First-principles data

formula	symmetry	system	method	result
NaPrO2	I41/amd	at 600 K	DFT-r2SCAN	cubic-to-harmonic force ratio in percent at classical thermal displacements 25; four-phonon share of heat-carrying phonon scattering in per cent 26; coherences' conductivity κC as a percentage of total lattice thermal conductivity 16
orthorhombic BaSm₂NiO₅ (barium samarium nickel oxide)	Immm	at a temperature of 300 K	r2SCAN+U	cubic-to-harmonic force ratio in percent at classical thermal displacements 15; four-phonon share of heat-carrying phonon scattering in per cent 17; coherences' conductivity κC as a percentage of total lattice thermal conductivity 15
monoclinic In₂Se₂Te₂Zn	C2	at a temperature of 300 K	r2SCAN+rVV10	cubic-to-harmonic force ratio in percent at classical thermal displacements 20; four-phonon share of heat-carrying phonon scattering in per cent 11; coherences' conductivity κC as a percentage of total lattice thermal conductivity 1
triclinic NiU₃O₁₀ (nickel uranium oxide)	P1̄	at a temperature of 600 K	r2SCAN+U	cubic-to-harmonic force ratio in percent at classical thermal displacements 21; four-phonon share of heat-carrying phonon scattering in per cent 13; coherences' conductivity κC as a percentage of total lattice thermal conductivity 20
cubic Cr₄SnS₈ (chromium tin sulfide)	F4̄3m	at a temperature of 300 K	DFT-r2SCAN	cubic-to-harmonic force ratio in percent at classical thermal displacements 17; four-phonon share of heat-carrying phonon scattering in per cent 5; coherences' conductivity κC as a percentage of total lattice thermal conductivity 1
monoclinic Mg₂MnTe₃ (magnesium manganese telluride)	Cc	at a temperature of 300 K	r2SCAN+rVV10	cubic-to-harmonic force ratio in percent at classical thermal displacements 23; four-phonon share of heat-carrying phonon scattering in per cent 24
tetragonal NaMgAs (sodium magnesium arsenide)	P4/nmm	at a temperature of 300 K	DFT-r2SCAN	cubic-to-harmonic force ratio in percent at classical thermal displacements 19; four-phonon share of heat-carrying phonon scattering in per cent 21; coherences' conductivity κC as a percentage of total lattice thermal conductivity 6
tetragonal AgCuGeTe₄Zn	I4̄	at a temperature of 300 K	r2SCAN+rVV10	cubic-to-harmonic force ratio in percent at classical thermal displacements 23; four-phonon share of heat-carrying phonon scattering in per cent 19; coherences' conductivity κC as a percentage of total lattice thermal conductivity 3
monoclinic TbCuS₂ (terbium copper sulfide)	P2₁/c	at a temperature of 300 K	DFT-r2SCAN	cubic-to-harmonic force ratio in percent at classical thermal displacements 20; four-phonon share of heat-carrying phonon scattering in per cent 16; coherences' conductivity κC as a percentage of total lattice thermal conductivity 12
open-framework Si (Si24)	Cmcm	at a temperature of 600 K	DFT-r2SCAN	cubic-to-harmonic force ratio in percent at classical thermal displacements 20; four-phonon share of heat-carrying phonon scattering in per cent 11; coherences' conductivity κC as a percentage of total lattice thermal conductivity 1
trigonal BaPdMoO₆ (barium palladium molybdenum oxide)	P312	at a temperature of 600 K	DFT-r2SCAN	cubic-to-harmonic force ratio in percent at classical thermal displacements 23; four-phonon share of heat-carrying phonon scattering in per cent 16; coherences' conductivity κC as a percentage of total lattice thermal conductivity 25
tetragonal MnGa₂Se₄ (manganese gallium selenide)	I4̄	at a temperature of 600 K	DFT-r2SCAN	cubic-to-harmonic force ratio in percent at classical thermal displacements 26; four-phonon share of heat-carrying phonon scattering in per cent 15; coherences' conductivity κC as a percentage of total lattice thermal conductivity 3
Mg3Nb2O8	Cmce	at 300 K	DFT-r2SCAN	cubic-to-harmonic force ratio in percent at classical thermal displacements 15; four-phonon share of heat-carrying phonon scattering in per cent 3; coherences' conductivity κC as a percentage of total lattice thermal conductivity 6
orthorhombic FeGeMgO₄	Imma	at a temperature of 300 K	r2SCAN+U	cubic-to-harmonic force ratio in percent at classical thermal displacements 17; four-phonon share of heat-carrying phonon scattering in per cent 3; coherences' conductivity κC as a percentage of total lattice thermal conductivity 2
Ca2NCl	R-3m	at 600 K	DFT-r2SCAN	cubic-to-harmonic force ratio in percent at classical thermal displacements 22; four-phonon share of heat-carrying phonon scattering in per cent 18; coherences' conductivity κC as a percentage of total lattice thermal conductivity 8
orthorhombic Ca₃In₂P₄ (calcium indium phosphide)	Pnnm	at a temperature of 300 K	DFT-r2SCAN	cubic-to-harmonic force ratio in percent at classical thermal displacements 19; four-phonon share of heat-carrying phonon scattering in per cent 14; coherences' conductivity κC as a percentage of total lattice thermal conductivity 9